DFT results

With r²SCAN+rVV10, we obtain for monoclinic IrCoSi [No. 6] (remark: another spin order may be lower) a magnetic moment per formula unit of 1.19 μB.

Calculations on PtTl [P6/mmm] with r²SCAN+rVV10 yield a magnetic moment per formula unit of 0.00 μB.

With r2SCAN meta-GGA, we obtain for hexagonal Sc3Ni2Zn3 [No. 189] a magnetic moment per formula unit of 0.00 μB.

With r2SCAN meta-GGA, we obtain for monoclinic Ba3ZnGa3 [No. 12] a magnetic moment per formula unit of 0.00 μB.

With r2SCAN meta-GGA, we obtain for tetragonal Ta3Ni7Sb2 [No. 115] a magnetic moment per formula unit of 0.00 μB.

With SCAN, we obtain for CdI2-type VCl2 (remark: in its own antiferromagnetic order) a magnetic moment per formula unit of 0.00 μB.

With HSE06 hybrid DFT, we obtain for Li3Cu2AlSi2S8 [Pma2] a magnetic moment per formula unit of 0.00 μB.

With r2SCAN meta-GGA, we obtain for tetragonal HfCo2Au [No. 123] a magnetic moment per formula unit of 0.93 μB.

Calculations on tetragonal NaCa2AuO4 [No. 83] with r2SCAN meta-GGA yield a magnetic moment per formula unit of 0.00 μB.

With r2SCAN meta-GGA, we obtain for NiTiTeO6 [P42nm] a magnetic moment per formula unit of 0.00 μB.

With r2SCAN meta-GGA, we obtain for monoclinic Y4Fe2InGe4 [No. 12] a magnetic moment per formula unit of 5.01 μB.

Calculations on hexagonal GdCr7N16 [No. 187] with r²SCANh (remark: the magnetic order is undecided) yield a magnetic moment per formula unit of 4.34 μB.

Calculations on SrCaCo2O4 [I4/mmm] with r2SCAN meta-GGA (remark: another spin order may be lower) yield a magnetic moment per formula unit of 4.55 μB.

With r2SCAN meta-GGA, we obtain for rhombohedral Ba3Pt7B2 [No. 166] a magnetic moment per formula unit of 0.00 μB.

With PBEsol+SOC, we obtain for tetragonal BaMnAs [No. 129] (remark: other calculations of this phase find no net moment) a magnetic moment per formula unit of 1.81 μB.

Calculations on tetragonal Tl2NiSnTe4 [No. 121] with SOGGA yield a magnetic moment per formula unit of 0.00 μB.

With r2SCAN meta-GGA, we obtain for orthorhombic Li7Rh [No. 42] a magnetic moment per formula unit of 0.00 μB.

Calculations on chalcopyrite CdSiSb2 with r2SCAN meta-GGA yield a magnetic moment per formula unit of 0.00 μB.

Calculations on Mg5TiGa2 [C222] with r2SCAN meta-GGA (remark: another spin order may be lower) yield a magnetic moment per formula unit of 1.84 μB.

With optB88-vdW, we obtain for trigonal BaMgBiI [No. 164] a magnetic moment per formula unit of 0.00 μB.

With DFT (PBE), we obtain for Bi2O3 [P-3m1] a magnetic moment per formula unit of 0.00 μB.

With r²SCAN+U, we obtain for triclinic MgCr3Am4O12 [No. 2] a magnetic moment per formula unit of 26.0 μB.

Calculations on monoclinic VPtNi2Si4 [No. 6] with DFT-LDA yield a magnetic moment per formula unit of 0.00 μB.

With r²SCAN+rVV10, we obtain for rhombohedral LuInS2 [No. 166] a magnetic moment per formula unit of 0.00 μB.

With r2SCAN meta-GGA, we obtain for tetragonal CrSb2F [No. 139] a magnetic moment per formula unit of 0.00 μB.

Calculations on orthorhombic RaLuCuSe3 [No. 63] with r2SCAN meta-GGA yield a magnetic moment per formula unit of 0.00 μB.

Calculations on tetragonal MnAlSi [No. 107] with r2SCAN meta-GGA yield a magnetic moment per formula unit of 0.00 μB.

Calculations on orthorhombic V2IrB2 [No. 58] with r2SCAN meta-GGA yield a magnetic moment per formula unit of 0.00 μB.

With DFT (PBEsol), we obtain for tetragonal CdCuCl4 [No. 82] (remark: another spin order may be lower) a magnetic moment per formula unit of 1.00 μB.

With r2SCAN meta-GGA, we obtain for spinel Cd2SiO4 a magnetic moment per formula unit of 0.00 μB.

Calculations on orthorhombic Rb2FeTiO4 [No. 20] with r²SCAN+U yield a magnetic moment per formula unit of 0.00 μB.

Calculations on tetragonal CrIrAu2 [No. 123] with WC (remark: another spin order may be lower) yield a magnetic moment per formula unit of 3.23 μB.